Simulation summary

MnCo3 in P-6m2 by LDA => net magnetic moment per formula unit 1.88 μB
Mo8MnCoPt2Ni4 in I4/mmm by PBEsol (remark: another spin order may be lower) => magnetic moment per formula unit 1.35 μB
TaV2MoO6 in R3 by vdW-DF-cx (remark: doubtful: it relaxed to a cell whose proportions differ from the given one's by over 8%; other calculations of this phase find no net moment) => magnetic moment per formula unit 3.0 μB
TaNbO4I2 in P2_1/m by r2SCAN => magnetic moment 0.00 μB per formula unit
NbV3S8 in C2/m by r2SCAN (remark: another spin order may be lower) => net moment per formula unit 3.99 μB
BiRuO4 in Pna21 by r2SCAN => total magnetic moment 0.00 μB/formula unit
Sc3NiCuSi in C2 by r2SCAN => magnetic moment 0.00 μB/formula unit
Pd3CoPtNi5 in Pm by r2SCAN (remark: another spin order may be lower) => magnetic moment per formula unit 7.34 μB
inverse Heusler Fe2CoGe by MS-B86bl => magnetic moment 5.04 μB per formula unit
Ti3Ni20P6 in R3m by r2SCAN (remark: the magnetic order is undecided) => net moment 2.44 μB per formula unit
Mo3ReS8 in P-6m2 by PBE => magnetic moment 0.34 μB/formula unit
TaRuO4 in I4_1md by PBEsol => magnetic moment per formula unit 0.68 μB
CuNbF6 in R-3 by B3LYP => total spin moment 0.00 μB per formula unit
Fe2CuCo2NiCd2 in P-4m2 by MGGAC (remark: another spin order may be lower) => magnetic moment 9.85 μB/formula unit
(KrF2)(ClF5) in P2_12_12_1 by r2SCAN+rVV10 => magnetic moment per formula unit 0.00 μB
Fe9Al2Ge in P-3m1 by r2SCAN (remark: another spin order may be lower) => net moment 21.83 μB per formula unit
BaSi(BO3)2 in R-3 by r2SCAN+rVV10 => total spin moment 0.00 μB/formula unit
Mn2CuGaN in P4/mmm by PBEsol+SOC (remark: not the ground state) => magnetic moment 5.39 μB/formula unit
Li5MnF8 in Cmmm by PBE+U => total spin moment per formula unit 4.00 μB
Ca6ZrS8 in Fm-3m by r2SCAN => total magnetic moment per formula unit 0.00 μB
Mn4Zn3GaSi4 in Amm2 by r2SCAN (remark: another spin order may be lower) => net magnetic moment 8.75 μB/formula unit
FeRh4 in I4/mmm by HSE06 (remark: not the ground state) => net moment per formula unit 4.32 μB
Zn2GaSbN4 in Pm by r2SCAN+rVV10 => net moment per formula unit 0.00 μB
Sr7MgHg8S16 in P-1 by HSEsol => total spin moment 0.00 μB/formula unit
K2OsBr4F2 in I4/mmm by r2SCAN+rVV10 => net moment per formula unit 0.00 μB
CuFeHf2O6 in P-1 by r2SCAN+U => net moment 0.00 μB/formula unit
K3MnCl5 in I4/mcm by PBEsol (remark: other calculations of this phase find no net moment) => net moment 5.00 μB per formula unit
Sr3Sc2Cr2As2O5 in I4/mmm by PBEsol => magnetic moment 0.00 μB/formula unit
Zn16SbSe15 in Cm by PBEsol => net magnetic moment 0.00 μB per formula unit
CsCo3O6 in C2 by r2SCAN+U => total magnetic moment 0.00 μB per formula unit
HgMnF6 in C2/m by r2SCAN+rVV10 (remark: another spin order may be lower) => total spin moment 3.00 μB per formula unit
HfTa2Co9 in R-3m by r2SCAN => total magnetic moment 13.26 μB/formula unit